Calculated properties

When Sc2HfO5 [C2/c] is calculated with SevenNet-0 (machine-learned potential), the lowest optical phonon at the zone centre (negative if imaginary) is 101.1 cm⁻¹.

We ran r²SCAN on BaAlSiF [P4/nmm] and found that its lowest optical phonon at the zone centre (negative if imaginary) is 81.94 cm⁻¹.

When ordered SnS0.5SeTe0.5 [P3m1] is calculated with DFT-LDA (remark: doubtful: it relaxed to a cell whose proportions differ from the given one's by over 8%), the lowest optical phonon at the zone centre (negative if imaginary) is 36.34 cm⁻¹.

When AgCuF6 [P312] (shear strain of +2.4% between the [11-20] and [1-100] directions) is calculated with r²SCAN, the lowest optical phonon at the zone centre (negative if imaginary) is 136.3 cm⁻¹.